DFT results

| crystal | space group | method | remark | result |
|---|---|---|---|---|
| Sc₃Mn₄Ge₄ | Immm | r2SCAN meta-GGA | - | unit cell volume (22 atoms) 375.5 Å³ |
| Mn₂RuSi | Pmm2 | r2SCAN meta-GGA | - | unit cell volume 51.12 Å³; number of formula units Z 1 |
| Pd₂Ta₅N₄ | P6₃/mmc | r2SCAN meta-GGA | - | unit cell volume (Z = 2) 269.1 Å³ |
| CsCuSe | P21/m | GGA-PBEsol | - | unit cell volume 211.5 Å³; number of atoms in the cell 6 |
| CsLi₃TiS₄ | R3m | r²SCANh | - | unit cell volume (hexagonal axes, Z = 3) 729.0 Å³ |
| Ruddlesden-Popper dicalcium manganate | I4₁/acd | r²SCAN+U | - | unit cell volume 645.1 Å³; number of atoms in the cell 56; volume per atom 11.52 Å³ |
| α-tin monosulfide | Pnma | PET-OMAD-S (machine-learned potential) | doubtful: it relaxed to a cell whose proportions differ from the given one's by over 8% | unit cell volume (8 atoms) 185.8 Å³; volume per atom 23.23 Å³ |
| SrAcFe₃O₇ | P2₁ | r2SCAN meta-GGA | - | unit cell volume 360.2 Å³; number of formula units Z 2 |
| YGaO₃ | I4/mcm | MACE-MPA-0 (machine-learned potential) | - | unit cell volume (Z = 4) 226.9 Å³ |
| MgTi₂O₄ | Cmcm | GGA-PBE | - | unit cell volume (Z = 4) 279.5 Å³ |
| GdZnTl | P6₃/mmc | r²SCAN+D3(BJ)-ATM | - | unit cell volume (Z = 2) 137.3 Å³ |
| ZrSnO₄ | P-4m2 | GGA-PBE | - | unit cell volume (6 atoms) 70.94 Å³ |
| BiInSi₂Te₆ | P312 | r²SCAN+rVV10 | - | unit cell volume 325.1 Å³; number of atoms in the cell 10; volume per atom 32.51 Å³ |
| HfTiNi | Pnma | OFR2 | - | unit cell volume (12 atoms) 193.7 Å³ |
| Ta₅WV₄ | P4/mmm | r2SCAN meta-GGA | - | unit cell volume (10 atoms) 159.6 Å³ |
| Fe₂Pt₂Ni₃ | C2/m | EAM (force field) | - | unit cell volume 168.0 Å³; number of formula units Z 2; volume per atom 12.00 Å³ |
| CaMgCuS₃ | P-6 | GGA-PBE | - | unit cell volume 126.1 Å³; number of atoms in the cell 6; volume per atom 21.02 Å³ |
| C₁₃H₉N₅O₂ | P-1 | r²SCAN+rVV10 | - | unit cell volume 552.7 Å³; number of atoms in the cell 58 |
| Cd₂SSe | Cm | MACE-MPA-0+D3(BJ) (machine-learned potential) | - | unit cell volume 649.4 Å³; number of formula units Z 6; volume per atom 27.06 Å³ |
| Ti₂Pd₂SiGe | Pmn2₁ | GGA-PBEsol | - | unit cell volume 177.8 Å³; number of atoms in the cell 12 |
| V2FeIr | Cmcm | r2SCAN meta-GGA | - | unit cell volume 209.1 Å³; number of atoms in the cell 16; volume per atom 13.07 Å³ |
| Ag₂HgO₂ | I4/mmm | MACE-MPA-0 (machine-learned potential) | - | unit cell volume 164.7 Å³; number of atoms in the cell 10 |
| Au₂ZnSiH₈ | P3m1 | PBE+D3(BJ) | - | unit cell volume (Z = 1) 160.2 Å³ |
| RuAl (ruthenium aluminide) | P2₁3 | DFT-LDA | - | unit cell volume (Z = 4) 107.4 Å³ |